First-principles data

| compound | symmetry | theory | dip position in the reflection spectrum [nm] | reflectance R(λ_dip) [%] |
|---|---|---|---|---|
| NiMn2O6 | P-31m | r2SCAN+U | 620 | 16 |
| Zr2As2TeSe | Imm2 | r²SCAN | 460 | 40 |
| BaAlBi2 | P4/nmm | r2SCAN+rVV10 | 640 | 35 |
| La2Mg6Sn3 | P-62m | r²SCAN | 540 | 54 |
| β′-AgZn | Pm-3m | r²SCAN | 540 | 51 |
| BaZnAl | Cmcm | r2SCAN+rVV10 | 520 | 48 |
| CaIn | Pm-3m | r²SCAN | 510 | 48 |
| AcCuSb2 | P4/nmm | r2SCAN+rVV10 | 720 | 37 |
| Cs4Au7Sn2 | R-3m | r²SCAN | 620 | 29 |
| SrAu2Zn6 | P4/mmm | r²SCAN | 700 | 64 |
| YNi2Zn9 | I41/amd | r²SCAN | 520 | 55 |
| Mg5Cu6Al | Immm | r²SCAN | 690 | 64 |
| Pd6Ag2S | Fm-3m | r²SCAN | 530 | 41 |
| CuGa4 | Cmmm | r²SCAN | 720 | 76 |
| ScMg2Rh | Cmcm | r²SCAN | 550 | 48 |
| InTa5S8 | C2/m | r²SCAN | 500 | 35 |
| TiMnCoPt | F-43m | r²SCAN | 420 | 54 |
| Sc3PtAg2 | Cmmm | r²SCAN | 480 | 28 |
| CrCo2ZnN | P4/mmm | r²SCAN | 410 | 38 |
| TiAsTe4 | C2/m | r2SCAN+rVV10 | 600 | 45 |
| ScMg2Sn2 | Cmcm | r²SCAN | 740 | 63 |
| Y3Ni2Sn4 | C2/m | r²SCAN | 590 | 41 |
| YZn4Ga3 | P4/mmm | r²SCAN | 700 | 47 |
| Sc6HfIn | P4/mmm | r²SCAN | 440 | 46 |
| LiNb4O6 | Pmmm | r²SCAN | 480 | 36 |
| Sr2RuGaN | P4/mmm | r²SCAN | 720 | 65 |
| Y3IrPd2Al3 | P-62m | r²SCAN | 410 | 39 |
| BaRuIrGe2 | I-4m2 | r²SCAN | 440 | 39 |
| Ba2Zn4In3Sn | P-4m2 | r²SCAN | 520 | 54 |
| Y3Au2Sn4 | C2/m | r²SCAN | 670 | 46 |
| Ti6PtTe2 | P-62m | r²SCAN | 490 | 49 |
| Sr2Zn3AlSi4 | P-4m2 | r²SCAN | 650 | 46 |